Computed values

Within DFT (r2SCAN), inverse Heusler Mn$_2$RhGa(110) (F$\bar{4}$3m) (top layer Mn$_2$RhGa, then Mn$_2$RhGa) is found to have an isotropic part of the surface stress tensor (positive for tension) of 1.9 N/m. CsCl-type CoGa(111) (top layer a half-occupied layer of Co, then Ga) was studied in DFT (r2SCAN), where its isotropic part of the surface stress tensor (positive for tension) equals 3.0 N/m. BaAuSeF(111) (Cmme) (top layer a half-occupied layer of Au, then Se) was studied in DFT (r2SCAN), where its isotropic part of the surface stress tensor (positive for tension) equals 0.6 N/m. The (021) surface of ZrTe5 (Cmcm) (ending in half a plane of Te over half a plane of Te and Te) was studied in r²SCAN+rVV10, where its isotropic part of the surface stress tensor (positive for tension) equals 0.3 N/m. Mg$_7$Sn(114) (I4/mmm) (top layer Mg$_7$Sn, then Mg$_7$Sn) was studied in DFT (r2SCAN), where its isotropic part of the surface stress tensor (positive for tension) equals 1.1 N/m. Within DFT (r2SCAN), the (100) surface of Heusler Pd2MnGe (Fm-3m) (ending in half a plane of Pd over MnGe) is found to have an isotropic part of the surface stress tensor (positive for tension) of 1.5 N/m. The (001) surface of CaNiZnSi2 (I-4m2) (ending in half a plane of Ca over Si) was studied in DFT (r2SCAN), where its isotropic part of the surface stress tensor (positive for tension) equals 0.0 N/m. MgSe$_2$(001) (Pnnm) (top layer MgSe$_2$, then MgSe$_2$) was studied in DFT (r2SCAN), where its isotropic part of the surface stress tensor (positive for tension) equals 0.5 N/m. Within r²SCAN+rVV10, the (001) surface of chalcopyrite CdSnAs2 (I-42d) (ending in half a plane of As over CdSn) is found to have an isotropic part of the surface stress tensor (positive for tension) of 1.0 N/m. Within DFT (r2SCAN), nickel disilicide(111) (Fm$\bar{3}$m) (top layer Si, then Ni) is found to have an isotropic part of the surface stress tensor (positive for tension) of 2.0 N/m. Within r²SCAN+U, LuV$_2$O$_6$(011) (P$\bar{1}$) (top layer O, then O, O and V) is found to have an isotropic part of the surface stress tensor (positive for tension) of 0.8 N/m. Within DFT (r2SCAN), the (001) surface of CaMgSi (Pnma) (ending in Ca over Si) is found to have an isotropic part of the surface stress tensor (positive for tension) of 0.1 N/m. tungsten digermanide(102) (Pnma) (top layer Ge, then Ge and Ge) was studied in DFT (r2SCAN), where its isotropic part of the surface stress tensor (positive for tension) equals 3.2 N/m. The (001) surface of Ba4Ru3O10 (Cmce) (ending in half a plane of O over RuO2) was studied in DFT (r2SCAN), where its isotropic part of the surface stress tensor (positive for tension) equals 0.6 N/m. Within DFT (r2SCAN), Zr$_2$Ir$_6$B(111) (Fm$\bar{3}$m) (top layer ZrIr$_3$, then B) is found to have an isotropic part of the surface stress tensor (positive for tension) of 2.3 N/m. Within DFT (r2SCAN), AgHg$_2$GaS$_4$(001) (I$\bar{4}$2m) (top layer a half-occupied layer of Hg, then 2 S) is found to have an isotropic part of the surface stress tensor (positive for tension) of 0.1 N/m.